Sr2Pb2DyCu3O8 (space group P4/mmm) by hybrid DFT (HSE06) (remark: 4f moments left out) => sizes of the largest moments within atomic spheres (Cu) 0.67 μB
radium chromium plutonium oxide Ra2CrPuO6 (space group Fm-3m) by hybrid DFT (HSE06) => sizes of the largest moments within atomic spheres (Pu) 2.88 μB, sizes of the largest moments within atomic spheres (Cr) 2.52 μB
NaMo2O13P3 (space group P-1) by hybrid DFT (HSE06) => sizes of the largest moments within atomic spheres (Mo) 0.42 μB
C8H3Cl2CuNO4 (space group P2_1/c) by hybrid DFT (HSE06) => sizes of the largest moments within atomic spheres (Cu) 0.78 μB
indium gallium uranium bromide InGaUBr6 (space group P-31c) by hybrid DFT (HSE06) => sizes of the largest moments within atomic spheres (U) 1.95 μB
CoNiP4O12 (space group C2/c) by hybrid DFT (HSE06) => sizes of the largest moments within atomic spheres (Co) 2.64 μB, sizes of the largest moments within atomic spheres (Ni) 1.75 μB
TcCl3 (space group C2/m) by hybrid DFT (HSE06) => sizes of the largest moments within atomic spheres (Tc) 0.84 μB
silver platinum oxide AgPt3O6 (space group Cmmm) by hybrid DFT (HSE06) => sizes of the largest moments within atomic spheres (Ag) 0.36 μB, sizes of the largest moments within atomic spheres (O) 0.21 μB